DFT results

tetragonal SrMnGe (No. 129) by r2SCAN + SOC => magnetocrystalline anisotropy K 0.37 MJ/m³, magnetic anisotropy ΔE 0.17 meV per magnetic atom
tetragonal In<sub>4</sub>Bi<sub>3</sub>Sb (No. 107) by HSE06 => formation enthalpy -0.02 eV/atom
tetragonal V<sub>2</sub>Sn (No. 139), biaxially strained by +4.5% in the (001) plane by PBEsol => DOS within ~0.2 eV of E<sub>F</sub> 0.618 states/eV per atom, mean Fermi velocity ⟨v<sub>F</sub>⟩ 3.051 10⁵ m/s, strain energy 45.78 meV/atom, ⟨σ<sub>∥</sub>⟩ (tension positive) 9.905 GPa
tetragonal SrY<sub>4</sub>Zn<sub>5</sub> (No. 123) by r2SCAN => g(E<sub>F</sub>) 0.83 per eV per atom
tetragonal YMnNiSi<sub>2</sub> (No. 119) by r2SCAN => V/N 15.8 Å^3/atom
interface between CoW and amorphous Al<sub>2</sub>O<sub>3</sub> by r2SCAN with HSE06 band edges (remark: a learned potential made the glass; doubtful) => hole Schottky barrier 4.203 eV
K2EuSiSe5 (P21/c) by PBE+D3 (remark: in its own antiferromagnetic order) => net magnetization 0.00 μB/atom
tetragonal Ba<sub>4</sub>Zr<sub>3</sub>O<sub>10</sub> (No. 139), La incorporated on the Ba sublattice, on the 4e position, fractional coordinates 0, 0, 0.3 by r2SCAN with HSE06 band edges (remark: further charges may be stable) => (0/+) charge transition level above the VBM 4.68 eV, (0/+) charge transition level below the CBM 0.00 eV
Lu2RuB6 (Pbam) by r2SCAN => computed bandgap 0.00 eV
monoclinic Sc<sub>6</sub>Ge<sub>2</sub>BiSe<sub>3</sub> (No. 12) by r2SCAN => Sc 3d partial density of states at the Fermi level per eV per Sc atom 0.37, Ge 4s partial density of states at the Fermi level per eV per Ge atom 0.001, Ge 4p partial density of states at the Fermi level per eV per Ge atom 0.070, Bi 6s partial density of states at the Fermi level per eV per Bi atom 0.001, Bi 6p partial density of states at the Fermi level per eV per Bi atom 0.10, Se 4p partial density of states at the Fermi level per eV per Se atom 0.040
orthorhombic Na<sub>2</sub>PdS<sub>2</sub> (No. 36) by r2SCAN => computed bandgap 1.19 eV
AgNpSbS4 (Imma) by r2SCAN+rVV10 => V/N 25.0 Å^3/atom